CsRbCaCl4 [I4mm], +1.2% biaxial strain parallel to (001) by LDA → volume 31.8 Å³ per atom
Ti2Pd3 (100) surface [Cmcm], top layer Pd, then Ti by r2SCAN → work function 4.75 eV
Ti3AlC [Pm-3m], C 1s photoelectron line, reference: graphite, in space group 194 by r2SCAN → binding energy from the Fermi level 281.96 eV, binding energy shift -2.44 eV, initial state part of the shift -1.22 eV, screening part of the shift -1.22 eV
VSi [P2_13] by HSE06 → volume 12.9 Å³ per atom
Cu2TiO3(SeO3) [Pbcm] by r2SCAN+rVV10 → volume 12.0 Å³ per atom
Cr5Mn [C2/m] by r2SCAN → field gradient Vzz (Mn) 0.56 ×10²¹ V/m², field gradient's asymmetry (Mn) 0.40, quadrupole coupling size (Mn) 4.45 MHz, highest NQR line (Mn) 1.30 MHz
Ta4V2Ge3C3 [C2/c] by r2SCAN → mean Bader charge (Ta) 1.53 e, mean Bader charge (V) 1.25 e, mean Bader charge (Ge) -0.92 e, mean Bader charge (C) -1.95 e
TeOBr2I2 [C2/m] by r2SCAN+rVV10 → formation energy -0.45 eV per atom
Ca2ScPd3 [P4/mmm] by r2SCAN → elastic constant (C11) 106 GPa, elastic constant (C12) 60.4 GPa, elastic constant (C13) 51.6 GPa, elastic constant (C33) 110 GPa, elastic constant (C44) 28.2 GPa, elastic constant (C66) 30.9 GPa
MgZn2As2 [P-3m1] by r2SCAN+rVV10 → bulk modulus 72 GPa
La2ScSnC [P4/mmm] by r2SCAN → formation energy -0.62 eV per atom
SnNb2O6 [C2/c], at 300 K by r2SCAN → lattice thermal conductivity (a) 2.2 W/(m K), lattice thermal conductivity (b) 2.1 W/(m K), lattice thermal conductivity (c) 2.8 W/(m K)
TaO(AsO4) [P4/n], electrons by r2SCAN+SOC → Seebeck coefficient at 300 K (doping 1e+18 per cm³) -489 μV/K, Seebeck coefficient at 300 K (doping 1e+19 per cm³) -294 μV/K, Seebeck coefficient at 300 K (doping 1e+20 per cm³) -123 μV/K, Seebeck coefficient at 300 K (doping 1e+21 per cm³) -38 μV/K
Fe3Co4 [I4/mmm] by MEAM (force field) → shear modulus (Hill average) 83.42 GPa, Young's modulus (Hill average) 221.4 GPa, elastic constant C11 252.1 GPa, elastic constant C12 192.3 GPa, elastic constant C13 192.9 GPa, elastic constant C33 258.9 GPa
FeIr2Al4 [R-3m] by r2SCAN → colour CIELAB (L*) 79, colour CIELAB (a*) 1, colour CIELAB (b*) 12, colour CIELAB (C*) 12
Ba3SbO6 [P2_1/c] by r2SCAN → plasma frequency 0.60 eV, rms Fermi velocity 0.94 ×10⁵ m/s, resistivity times mean free path 146 ×10⁻¹⁶ Ω m², lowest plasma frequency 0.48 eV, highest plasma frequency 0.69 eV, resistivity times mean free path along best axis 131 ×10⁻¹⁶ Ω m²